At the r²SCAN with HSE06 band edges level, a Ge substitutional on P in trilithium heptaphosphide (P212121, no. 19) (4a site (0.03, 0.94, 0.57), most favorable growth conditions for the defect) (remark: further charges may be stable) shows a formation energy with Fermi level at valence band top (charge 0) of 1.15 eV and a formation energy with Fermi level at valence band top (charge -1) of 1.82 eV.